Simulation summary

When EuCuSBr in P4/nmm is calculated with HSE06 (remark: another spin order may be lower), the magnetic moment per formula unit is 7.00 μB.
When SmSnO in P4/nmm is calculated with r2SCAN (remark: another spin order may be lower), the magnetic moment per formula unit is 5.33 μB.
We ran PBE on VNbS4 in P-6m2 (remark: another spin order may be lower) and found that its magnetic moment per formula unit is 0.98 μB.
When LiCoNiGe in F-43m is calculated with r2SCAN, the magnetic moment per formula unit is 0.00 μB.
When NaMnBr3 in Ama2 is calculated with r2SCAN+U+rVV10, the magnetic moment per formula unit is 0.00 μB.
We ran r2SCAN+U on CsFeMo2O8 in P-3 and found that its magnetic moment per formula unit is 0.00 μB.
We ran HSEsol on CuMnO2F2 in Cmmm (remark: other calculations of this phase find no net moment) and found that its magnetic moment per formula unit is 4.00 μB.
We ran r2SCAN+rVV10 on Tl4P2O7 in P-3m1 and found that its magnetic moment per formula unit is 0.00 μB.
We ran r2SCAN on LiMnPdGe in F-43m and found that its magnetic moment per formula unit is 4.14 μB.
When Mn4AsCl5 in I41/amd is calculated with r2SCAN+U, the magnetic moment per formula unit is 0.00 μB.
When η-Ti4Co2O is calculated with r2SCAN, the magnetic moment per formula unit is 0.00 μB.
When GeTaS4 in P2/m is calculated with r2SCAN+rVV10, the magnetic moment per formula unit is 0.00 μB.
When RbNbSe2S in Cmc21 is calculated with r2SCAN+rVV10, the magnetic moment per formula unit is 0.00 μB.
When ScHfCu4 in P4/mmm is calculated with r2SCAN, the magnetic moment per formula unit is 0.26 μB.
When LaAuMn2 in R3m is calculated with AM05 (remark: not the ground state), the magnetic moment per formula unit is 7.42 μB.
We ran r2SCAN on half-Heusler TiNiSn and found that its magnetic moment per formula unit is 0.00 μB.